Computed values

## celestine (strontium sulfate)
r2SCAN+rVV10 results
cell volume: 302.2 Å³
number of atoms in the cell: 24

## Sr$_{5}$GeBi$_{2}$ [Pnma]
r2SCAN+rVV10 results
cell volume: 1171 Å³
number of atoms in the cell: 32

## PrMg$_{3}$Te$_{4}$ [P3m1]
r²SCAN results
cell volume: 538.6 Å³
number of atoms in the cell: 16

## LuO$_{2}$ [C2/m]
BEEF-vdW results
cell volume (Z = 4): 151.8 Å³

## NdIrIn$_{2}$ [Cmcm]
r²SCAN results
cell volume: 364.5 Å³
number of formula units Z: 4

## KNaSrSn [F$\bar{4}$3m]
PBEsol results
cell volume (Z = 4): 517.2 Å³
volume per atom: 32.32 Å³

## pyrargyrite (silver thioantimonite) [R3c]
PBE results
cell volume (hexagonal axes, Z = 6): 997.8 Å³

## Sr$_{3}$Ge$_{3}$H$_{2}$ [C2/m]
r2SCAN+rVV10 results
cell volume: 760.6 Å³
number of formula units Z: 4
volume per atom: 23.77 Å³

## Sc$_{5}$Hf$_{2}$B$_{13}$ [Pm]
r²SCAN results
cell volume: 211.2 Å³
number of atoms in the cell: 20

## BaTiP2O8 [P-3m1]
PBEsol results
cell volume (12 atoms): 167.7 Å³

## Sr$_{2}$ZrSnO$_{6}$ [I4/m]
SevenNet-0 (machine-learned potential) results
cell volume: 281.6 Å³
number of formula units Z: 2

## HfTiTa$_{4}$Nb$_{2}$C$_{8}$ [P$\bar{1}$]
r²SCAN results
cell volume (16 atoms): 179.4 Å³